Simulation summary

CaRhGa$_3$ (I4mm) was studied in r2SCAN+rVV10, where its cell volume (10 atoms) equals 188.0 Å³ and its volume per atom equals 18.80 Å³. Within r2SCAN+rVV10, V$_3$Ru$_3$Si$_2$ (R32) is found to have a cell volume (hexagonal axes, 24 atoms) of 307.2 Å³.